{"formula": "hafnium nitride (Hf8N5)", "sg": "No. 115", "xc": "r2SCAN", "Wulff shape elongation": 1, "equilibrium morphology flatness": 1.02, "relative area of the most exposed facet family in the Wulff construction [%]": 54.2, "Wulff-shape surface energy Σγ_hkl A_hkl/ΣA_hkl [J/m^2]": 1.86, "formation energy ΔEf for a 5 nm crystallite [eV/atom]": -1.246, "degree of sphericity of the equilibrium crystal habit": 0.87}
{"formula": "Sb1 Te1", "sg": "No. 164", "xc": "r²SCAN+rVV10", "localised surface plasmon Q factor (−ε1/ε2) for 350 nm light": 1.77, "optical reflectivity at a wavelength of 350 nm [%]": 76, "polarization-dependent reflectance difference (350 nm) [points]": 6}
{"formula": "ZnTe", "sg": "P-3m1", "xc": "r²SCAN+rVV10", "energy above the convex hull [meV/atom]": 106, "cohesive energy Ec [eV/atom]": 2.52, "theoretical density [g cm⁻³]": 5.67, "formation energy with SOC [eV/atom]": -0.419, "experiment": "ZnTe (F-43m): cohesive energy = 2.31 eV per atom (Born-Haber cycle); ZnTe (cubic, F-43m): density = 5.636 g/cm³ (single crystal, 298 K); ZnTe (zincblende (B3), F-43m): formation enthalpy = -0.624 eV/atom (298 K)"}
{"formula": "K2Pt", "sg": "Fm-3m", "xc": "LDA", "average volume per atom [Å³/atom]": 31.9}
{"formula": "PbTe3", "sg": "P4/mmm", "xc": "HSE06", "min. optical phonon freq. at Γ (imag. as negative) [cm-1]": 34.92}
{"formula": "thallium lead neptunium bromide (TlPb2NpBr8)", "sg": "No. 10", "xc": "r²SCAN+U", "thallium electric field gradient (Vzz) [×10²¹ V/m²]": 3.78, "EFG asymmetry parameter η at the Tl site": 0.75, "lead electric field gradient (Vzz) [×10²¹ V/m²]": -8.49, "EFG asymmetry parameter η at the Pb site": 0.49}
{"formula": "calcium niobium oxide (CaNb4O11)", "sg": "No. 182", "xc": "r2SCAN", "effective mass of holes in the a–b plane [mₑ]": 2.2, "mh* (∥ c) [mₑ]": 8.1}
{"formula": "Ga2 In2 S1 Se2 Te1", "sg": "No. 8", "xc": "r²SCAN+D3(BJ)", "theoretical density [g cm⁻³]": 5.118, "average distance from each atom to its closest neighbor [Å]": 2.492, "lattice parameter along the a axis [Å]": 16.93, "b [Å]": 3.916, "lattice constant c [Å]": 6.794, "lattice angle β of the conventional cell [degrees]": 98.39}
{"formula": "Bi3 Sb1 Te6", "sg": "No. 166", "case": "F in an interstitial position", "xc": "r²SCAN+rVV10, against HSE06's band edges", "position of the defect's donor level below E_CBM [eV]": 0.70, "acceptor energy level EA measured from the top of the valence band [eV]": 0.02, "depth of the defect's deepest level from the nearer band edge [eV]": 0.02}
{"formula": "aluminum rhodium fluoride (AlRhF6)", "sg": "No. 148", "xc": "r2SCAN", "ε(0)": 5.0}
{"formula": "cubic AuZn(110) on top of skutterudite IrAs3(110)", "xc": "r²SCAN+rVV10", "remark": "this method failed a lab check: work of separation", "work of interfacial separation [J/m^2]": 1.71}
{"formula": "barium strontium aluminum arsenide (BaSr2Al2As4)", "sg": "No. 12", "xc": "r²SCAN+rVV10", "barium electric field gradient (Vzz) [×10²¹ V/m²]": 11.4, "EFG asymmetry parameter η at the Ba site": 0.82, "unsigned quadrupole coupling constant (QCC) of Ba [MHz]": 65.1, "highest NQR transition frequency for Ba [MHz]": 36.0, "strontium electric field gradient (Vzz) [×10²¹ V/m²]": 4.87, "EFG asymmetry parameter η at the Sr site": 0.37}